Computed values

| Compound | Method | Remark | Result |
|---|---|---|---|
| junction between InP and Al0.9375Ga0.0625P0.5Sb0.5 on a (001) InP substrate | HSE06 with spin–orbit coupling | - | VBM of InP relative to Al0.9375Ga0.0625P0.5Sb0.5 -0.356 eV; computed energy gap of InP 1.384 eV; computed energy gap of Al0.9375Ga0.0625P0.5Sb0.5 1.392 eV |
| junction between Ga0.3125Al0.6875N and Ga0.1875Al0.8125N on a (0001) GaN substrate | HSE06 with spin–orbit coupling | this method failed a lab check: barrier for holes | VBM of Ga0.3125Al0.6875N relative to Ga0.1875Al0.8125N 0.023 eV |
| junction between In0.4375Al0.5Ga0.0625P and AlP0.375As0.625 on a (110) GaAs substrate | HSE06 with spin–orbit coupling | - | VBM of In0.4375Al0.5Ga0.0625P relative to AlP0.375As0.625 -0.091 eV; computed energy gap of In0.4375Al0.5Ga0.0625P 2.187 eV; computed energy gap of AlP0.375As0.625 1.986 eV |
| junction between Zn0.6875Mg0.3125S0.25Se0.75 and Ga0.625In0.375P on a (110) Ge substrate | HSE06 with spin–orbit coupling | - | VBM of Zn0.6875Mg0.3125S0.25Se0.75 relative to Ga0.625In0.375P -0.858 eV; computed energy gap of Zn0.6875Mg0.3125S0.25Se0.75 2.764 eV; computed energy gap of Ga0.625In0.375P 1.941 eV |
| junction between BaTiO3 and KNbO3 on a (001) KNb0.5Sb0.5O3 substrate | a dielectric-dependent hybrid with spin–orbit coupling | - | VBM of BaTiO3 relative to KNbO3 0.0680 eV; computed energy gap of BaTiO3 3.20 eV; computed energy gap of KNbO3 2.91 eV |
| junction between LaScO3 and KNbO3 on a (001) KNbO3 substrate | a dielectric-dependent hybrid with spin–orbit coupling | - | VBM of LaScO3 relative to KNbO3 -0.103 eV; computed energy gap of LaScO3 6.197 eV; computed energy gap of KNbO3 2.889 eV |
| junction between Pb0.5Sr0.5TiO3 and KSb0.25Nb0.75O3 on a (001) SrTiO3 substrate | a dielectric-dependent hybrid with spin–orbit coupling | - | VBM of Pb0.5Sr0.5TiO3 relative to KSb0.25Nb0.75O3 1.431 eV; computed energy gap of Pb0.5Sr0.5TiO3 2.535 eV; computed energy gap of KSb0.25Nb0.75O3 3.339 eV |
| SrHf0.5Ti0.5O3/Sr0.5Pb0.5TiO3 on SrHf0.5Ti0.5O3(001) | a dielectric-dependent hybrid with spin–orbit coupling | - | VBM of SrHf0.5Ti0.5O3 relative to Sr0.5Pb0.5TiO3 -1.195 eV; computed energy gap of SrHf0.5Ti0.5O3 4.728 eV; computed energy gap of Sr0.5Pb0.5TiO3 2.622 eV |